Computed values

Formula  Symmetry  Case  Method  Remark  Result
B1 N1 Ti2  #63  +2.25% shear, axes [100] and [010]  PBEsol  -  frequency of the lowest Γ-point optical mode (negative values denote imaginary frequencies) 176.9 cm⁻¹
In3 S2 Se2  #74  -  r2SCAN  -  magnetization M 0.00 Bohr magnetons per atom
Ge1 Sb2 Zr5  #140  -  r2SCAN  -  shortest Ge–Ge bond length 2.76 angstrom; shortest Zr–Zr bond length 2.76 angstrom; nearest-neighbour Zr–Ge distance 2.85 angstrom; nearest-neighbour Zr–Sb distance 2.92 angstrom
C2 Hf1 Sc2  #166  -  r2SCAN  -  unscreened free-electron (Drude) plasma energy 3.34 eV; smallest eigenvalue of the unscreened plasma frequency tensor 1.29 eV; fraction of incident sunlight absorbed by an opaque specimen 57 %; visible light transmittance of a 10 nm film 41 %; mean imaginary dielectric constant ε₂ due to interband transitions at wavelengths of 800 to 2500 nm 14
Ca1 Cu1 O6 Pt2  #65  temperature: 300  Boltzmann equation in r2SCAN+U  -  mean fractional linewidth ⟨Γ/ω⟩ at T = 300 K from the r2SCAN+U phonon Boltzmann equation 0.70 %; proportion of κ_lat due to intermode phonon tunnelling at 300 K (Boltzmann transport, r²SCAN+U) 0.00 %
Ag1 Hf2 In1  #123  -  PET-OMat-S (machine-learned potential)  -  ΔEf -0.07 eV atom⁻¹
film of Pt(100) (Fm3̄m) on PbBi₂S₄(001) (Pnma)  -  -  r2SCAN+rVV10 with HSE06 band edges  this method failed a lab check: a barrier's change between two metals on one substrate  Schottky barrier Φn 0.0350 eV; Schottky barrier Φp 1.25 eV
Ba3LaAg4  P4/mmm  -  r2SCAN  -  average volume of barium atoms by Bader partitioning 30.1 Å3; average volume of lanthanum atoms by Bader partitioning 25.1 Å3; average volume of silver atoms by Bader partitioning 35.7 Å3
Au1 H1 O2  #2  -  r2SCAN + spin-orbit coupling  -  r2SCAN Eg w/ SOC 1.10 eV
LaZnSi  Pmmm  -  r2SCAN  -  average volume of lanthanum atoms by Bader partitioning 23.6 Å3; average volume of zinc atoms by Bader partitioning 20.0 Å3; average volume of silicon atoms by Bader partitioning 23.8 Å3
InIrO4  P21/c  at 300 K  r2SCAN  -  phonon frequency at which cumulative κ_lat reaches 50% of the total 74 cm⁻¹; phonon frequency at which cumulative κ_lat reaches 90% of the total 192 cm⁻¹
Br2 Cl6 Tl3 W1  #2  -  HSE06  -  calculated smallest direct band-gap energy Eg,dir 0.88 eV
Nb4CuSi  P4/mcc  -  r2SCAN  -  average Bader charge of Nb 0.60 e; average Bader charge of Cu -1.13 e; average Bader charge of Si -1.26 e
Al1 Ca2 Ni4 Sn3  #115  -  r2SCAN  -  orbital-resolved DOS at EF for Ca 3d (eV⁻¹ per Ca atom) 0.42; orbital-resolved DOS at EF for Ni 3d (eV⁻¹ per Ni atom) 0.63; orbital-resolved DOS at EF for Al 3p (eV⁻¹ per Al atom) 0.49; orbital-resolved DOS at EF for Sn 5s (eV⁻¹ per Sn atom) 0.041; orbital-resolved DOS at EF for Sn 5p (eV⁻¹ per Sn atom) 0.49
N8 Ra1 Sr1 Ta4  #162  -  r2SCAN  -  shear elastic modulus 44 GPa; Young's modulus (Y) 112 GPa
BaLa2CoO5  P4/mbm  -  r2SCAN  -  atomic volume 15.0 Å^3/atom
As1 Ba1 Ge1 Rh2  #107  (001) plane strained biaxially by +3%  MACE-MPA-0 (machine-learned potential)  without LO-TO splitting  maximum zone-center phonon frequency (no LO-TO splitting) 208 cm⁻¹
rubidium hydroxide  #11  -  r2SCAN  -  magnitude of the O quadrupole coupling constant 9.11 MHz; highest O NQR frequency 2.73 MHz; principal component of the electric field gradient at the hydrogen site 4.74 ×10²¹ V/m²; H quadrupolar asymmetry parameter ηQ 0.02; magnitude of the H quadrupole coupling constant 0.327 MHz; highest H NQR frequency 0.247 MHz
Ba1 S16 V12  #8  -  r2SCAN shifted to the HSE06 gap  -  589 nm refractive index for polarization 26° off the c-axis 3.62; refractive index at 589 nm in a direction 25° from the b axis 3.75; refractive index (589 nm, nearly ⊥ bc plane) 4.04
Co1 Ge1 Zr4  #124  -  r2SCAN  -  slope of ln(magnetic moment) vs. ln(volume) 1.94; bulk modulus 121 GPa
Ba1 F6 Mn1 Sn1  #143  -  r2SCAN+U  -  atomic volume 15.5 Å^3/atom
Er1 K3 O8 V2  #164  -  r2SCAN  -  stiffness coefficient c11 123 GPa; stiffness coefficient c12 32.6 GPa; stiffness coefficient c13 19.4 GPa; stiffness coefficient c33 81.5 GPa; stiffness coefficient c44 15.2 GPa; stiffness coefficient c14 -6.4 GPa
HfSnO4  P2/c  -  r2SCAN  -  lattice thermal conductivity along the most conductive direction at 300 K (BTE, r2SCAN) 18.75 W/(m·K)
cubic perovskite lanthanum gallate  -  -  r2SCAN  -  scattering efficiency of the strongest Raman line 0 ×10⁻⁹ per cm per sr; total Raman efficiency S_tot 0 ×10⁻⁹ per cm per sr; Tr(ε∞)/3 4.78
γ-triphosphorus pentanitride  #44  at 16 GPa  HSE06  -  calculated smallest direct gap 4.673 eV
Ca2MgWN4  Pmn21  electrons  HSE06 + spin-orbit coupling  -  maximum PF/τ at 300 K 8.6 ×10¹⁰ W/(m K² s); maximum PF/τ at 600 K 19 ×10¹⁰ W/(m K² s); maximum PF/τ at 900 K 30 ×10¹⁰ W/(m K² s)
Ca3 La1 Mn4 O12  #6  -  r2SCAN+U  -  nearest-neighbour Mn–O distance 1.89 angstrom; nearest-neighbour Ca–O distance 2.33 angstrom; nearest-neighbour La–O distance 2.41 angstrom
Tl2MgF4  I4/mmm  -  r2SCAN  -  E above hull 0.0 meV atom⁻¹; cohesion energy 4.08 eV atom⁻¹; D_calc 7.40 g/cc; ΔEf with SOC -2.683 eV atom⁻¹
Rh3 Sn2 Y1  #191  -  r2SCAN  -  hyperbolic spectral bandwidth Δ(ħω) 0.00 eV; mean imaginary dielectric constant ε₂ due to interband transitions at wavelengths of 800 to 2500 nm 31
Al1 B1 Ga2 Sb4  #156  (0001) plane strained biaxially by -1%  r2SCAN+SOC  -  atomic volume 25.8 Å^3/atom
Ge2 Na4 Pb1 S6  #5  -  r2SCAN shifted to the HSE06 gap + spin-orbit coupling  -  calculated absorption edge offset above Eg 0.22 eV; E_onset (direct absorption, α = 10/μm) 3.18 eV; direct-transition absorption coefficient α(589 nm) 0.00 per μm; η_max of an ideal 0.5 μm thick solar cell (direct transitions only) 7.4 %
Cd3 Mg1 S3 Se1  #156  at 1 GPa  PBEsol  -  atomic volume 24.7 Å^3/atom